First-principles data

crystal  symmetry  case  functional  remark  result
ScMn2O5  No. 55  -  r2SCAN+U  -  formation enthalpy -2.57 eV/atom
Ba4InTaO8  Cmmm  at 600 K  r2SCAN  -  κph ∥ a 2.0 W/m-K; phonon thermal conductivity along b 1.5 W/m-K; c-axis lattice thermal conductivity 1.8 W/m-K
SnNiF6(10-14) surface  No. 148  outermost layer a half-occupied layer of F, subsurface a half-occupied layer of F and NiSnF2  r2SCAN+U  -  surface energy per unit area 0.85 J m-2
AuPt9Zr2  No. 123  -  r2SCAN  -  shear modulus of elasticity 80.9 GPa; modulus of elasticity in tension 217 GPa; Poisson's coefficient ν 0.34; density 18.3 g/cm³; K 233 GPa; universal anisotropy index (5G_V/GR + KV/KR − 6) 0.36
rosiaite-type calcium metaantimonate  -  substitutional N on the O site  r2SCAN with HSE06 band edges  further charges may be stable  no. of unpaired e⁻ (charge 0) 1; no. of unpaired e⁻ (charge -1) 0.00
Zr6ZnSb2  P-62m  -  r2SCAN  -  DOS at EF with SOC 0.45 per eV per atom
W2NiLi2O8  No. 2  at T = 600 K  r2SCAN+U  -  median heat-carrier MFP 12 nm; thermal-conductivity-weighted median phonon group velocity 2.8 km s⁻¹; median phonon scattering time for heat-carrying modes 3.8 ps
AuY4Te3  No. 65  -  Boltzmann equation in r2SCAN+rVV10  -  fractional contribution of intermode tunnelling to κph at T = 300 K from the phonon Boltzmann equation in r2SCAN 3.34 %; mean phonon Γ/ω at 300 K (r2SCAN BTE) 0.86 %
AuAg2Y2  No. 139  -  r2SCAN  -  Y-site Vzz 0.92 ×10²¹ V/m²; EFG asymmetry parameter η at the Y site 0.00; Ag-site Vzz 1.85 ×10²¹ V/m²; EFG asymmetry parameter η at the Ag site 0.00
LaCN2Cl  No. 11  substitutional S on the N site, atomic position 2e: 0.12, 0.25, 0.88  r2SCAN with HSE06 band edges  -  E_ZPL (hole capture, initial charge -1) 2.85 eV; Franck–Condon relaxation energy on hole trapping by the -1 charge state 1.03 eV; mean energy of the phonons coupled to hole capture by a centre of charge -1 85 meV; lower bound on the HR factor for hole capture at charge -1 12.1; luminescence band maximum for radiative capture of a hole by the defect with charge -1 1.81 eV
Er2CoGe2  C2/m  -  r2SCAN  -  shear modulus of elasticity 62.0 GPa; modulus of elasticity in tension 153 GPa; Poisson's coefficient ν 0.24; density 9.39 g/cm³; K 96.4 GPa; universal anisotropy index (5G_V/GR + KV/KR − 6) 0.16
TiNb3C4  Cmmm  -  r2SCAN  -  L* 67; a* value 4; colour coordinate b* 1; C* (CIELAB color) 4
ordered FeGa0.5Al0.5  No. 225  neutral Fe vacancy defect, 32-atom cell, μi = μi(pure element)  r2SCAN  doubtful  formation energy -1.01 eV
OsPr2NaO6  No. 14  -  r2SCAN  -  electron density-of-states effective mass 13 m0; effective conduction band density of states (300 K) 1.2e+21 cm⁻³; spacing of the two lowest conduction bands in the spin channel of the CBM 0.00 eV; hole mass 13 m0; valence band DOS mass 14 m0; hole effective density of states (Nv) at 300 K 1.3e+21 cm⁻³
Rh4InLiO8  No. 216  at T = 600 K  r2SCAN  -  lattice component of thermal conductivity (κl) 13 W/m-K; lattice thermal conductivity κ_pure of isotopically pure material 13 W/m-K; lattice thermal conductivity at a crystallite size of 100 nm 7.7 W/m-K; thermal diffusivity α (lattice only) 3.8 mm²/s; isochoric heat capacity per unit volume 3.31 MJ/(m³ K); mode-heat-capacity-weighted average anharmonic linewidth as a percentage of frequency 2.5
Sn2BF7(101) surface  No. 62  outermost layer 2 F, subsurface B  r2SCAN+rVV10  -  surface energy per unit area 0.17 J m-2